Computed values

[r2SCAN meta-GGA] LaBi₂O₄Cl in P4/mmm: total spin moment = 0.00 μB/formula unit
[r2SCAN meta-GGA] B2 TiAu (remark: another spin order may be lower): total spin moment = 1.10 μB/formula unit
[DFT-LDA] TaFeRh2 in P4/mmm: total spin moment = 1.33 μB/formula unit
[r2SCAN meta-GGA] Y₂In₃N₅ in Cmc2₁: total spin moment = 0.00 μB/formula unit
[r2SCAN meta-GGA] Cs₂ZnSiS₄ in C2: total spin moment = 0.00 μB/formula unit
[r²SCAN+rVV10] CdGaSbS in Pmn2₁: total spin moment = 0.00 μB/formula unit
[r2SCAN meta-GGA] CuGaSe₂ in P4̄m2: total spin moment = 0.00 μB/formula unit
[r2SCAN meta-GGA] beta1-Cu₃Al: total spin moment = 0.00 μB/formula unit
[DFT (PBEsol)] CrS₂ in Fd3̄m: total spin moment = 2.0 μB/formula unit
[HSE06 hybrid DFT] Zn₂GeS₄ in I4̄: total spin moment = 0.00 μB/formula unit
[HSE06 hybrid DFT] Li₃FeN₂ in Ia3̄: total spin moment = 0.00 μB/formula unit
[DFT (PBE)] Ta₃Co₃C in Fd3̄m: total spin moment = 1.29 μB/formula unit
[PBE+U] K₂Fe₃Ge₅O₁₄ in P1̄ (remark: another spin order may be lower): total spin moment = 4.01 μB/formula unit
[r2SCAN meta-GGA] GdGa18B5N24 in P1 (remark: the magnetic order is undecided): total spin moment = 7.00 μB/formula unit
[r²SCAN+D3(BJ)] CrSiTe₃ in R3̄: total spin moment = 3.0 μB/formula unit
[r2SCAN meta-GGA] KSrH₃ in R3c: total spin moment = 0.00 μB/formula unit